When La₃Pd₄ (No. 148) is calculated with r2SCAN, the density is 8.50 g/cm³, the energy above competing phases is 8 meV/atom, the cohesive energy is 4.88 eV/atom and the states at Fermi level is 0.60 per eV per atom.
When Ca₂Ni₅Si₄ (No. 69) is calculated with r2SCAN, the width of hyperbolic range is 0.00 eV and the mean interband ε2 from 800 to 2500 nm is 33.
When a dilute Te dopant in MnB (manganese monoboride) (No. 63) is calculated with r2SCAN (remark: it replaces Mn; with a chemical potential of -0.82 eV for the replaced atom), the heat of solution from its element is 6.77 eV.
We ran r2SCAN with HSE06 band edges on an Ag₃Sb/AlGaAs₂(001) stack (remark: this method failed its lab check) and found that its electron barrier is 1.20 eV and its hole barrier is 0.54 eV.
When C12H16Cl4N2O6Pd (P-1) is calculated with r2SCAN+rVV10, the elastic constant (C24) is 2.1 GPa, the elastic constant (C25) is 6.0 GPa, the elastic constant (C26) is -3.9 GPa, the elastic constant (C34) is -0.9 GPa, the elastic constant (C35) is 1.2 GPa and the elastic constant (C36) is -3.0 GPa.
We ran r2SCAN+rVV10 on a film of orthorhombic Ti₉Se₂(010) on rhombohedral KPrTe₂(101̄4) (remark: this method failed a lab check: work of separation) and found that its work of separation is 0.98 J/m².
When F₆K₂MoTl (No. 14) is calculated with r2SCAN+U, the energy above hull is 10 meV/atom, the density is 4.48 g/cm³ and the formation energy with spin-orbit coupling is -2.739 eV/atom.
We ran r2SCAN on C₃CsMnN₃ (No. 225) and found that its unscreened plasma energy of free electrons is 1.79 eV, its lowest plasmon is 1.08 eV, its interband onset is 3.67 eV, its width of clear window above plasmon is 2.59 eV, its sunlight absorbed by an opaque piece is 82 % and its daylight through a 10 nm film is 97 %.
We ran r2SCAN+rVV10 on C₇H₉FO₃ (No. 19) and found that its electron mass (along a) is 5.6 m_e, its electron mass (along c) is 17 m_e and its electron mass (along b) is 48 m_e.
We ran r2SCAN+rVV10 on a-Hf₀.₅Ta₀.₅O₂.₂₅ (remark: a learned potential made the glass; this method failed its lab check; its conductivities tend to be low) and found that its Allen-Feldman thermal conductivity (600 K) is 0.931 W/(m K).
When CuNi₄W (No. 12) is calculated with r2SCAN, the resistivity times mean free path along worst axis is 13.7 ×10⁻¹⁶ Ω m² and the spin polarisation of current is -1 %.
When C₅H₉N₃ (No. 19) is calculated with HSE06, the calculated least direct gap is 5.21 eV and the calculated band gap with spin-orbit coupling is 5.11 eV.